AgMgInF6 (P42nm) by r2SCAN meta-GGA → high-frequency dielectric constant 2.34, ionic dielectric constant 3.73, index of refraction 1.53, birefringence 0.031, normal-incidence reflectance below the band gap 0.044, high-frequency polarizability α∞ 9.20 Å³ per formula unit
Ga5SnP2As2Sb2 (Cm), dopants far apart by r2SCAN meta-GGA → length of lattice vector a 11.49 angstrom, b lattice parameter 8.489 angstrom, unit-cell parameter c 13.62 angstrom, closest separation of the Sn atom pair 5.724 angstrom
PdPt2Bi2 (R-3m), (0001) plane strained biaxially by +1% by r2SCAN meta-GGA → strain perpendicular to the (0001) plane -1.099 %
CrPt6Cu5 (Immm) by r2SCAN meta-GGA → Fermi-level density of states g(EF) in the presence of SOC 0.62 per eV per atom, cohesive energy including spin-orbit coupling 4.70 eV atom⁻¹
NaScPb2O6 (R3), (10-10)-plane biaxial strain: +1%, cell clamped out of plane by GGA-PBEsol (remark: doubtful) → mean clamped-ion dielectric constant 6.536, orientationally averaged refractive index in the long-wavelength limit 2.557
BaPbSn2O6 (R32) by HSE06 hybrid DFT → mean atomic volume 13.8 Å³/atom
Ba5In2Ga (Pbam) by r2SCAN meta-GGA → N(EF) 0.73 per eV per atom
LiHgSCl (R3m) by r2SCAN+rVV10 → NN Li–Cl separation 2.45 angstrom, NN Hg–S separation 2.46 angstrom, NN Li–S separation 2.46 angstrom